Calculated properties

At the hybrid DFT (HSE06) level, BiS2 (C2/m) (at 1 GPa) shows a longest distance from S to its first shell of neighbours of 2.809 Å and a change in volume of -4.628 %.